According to optPBE-vdW, Ni₅Ge (Cmme) (without spin polarization) (remark: doubtful: it includes the strain energy of another functional's geometry) has a total energy relative to the FM-initialised calculation of 2.66 meV per Ni atom.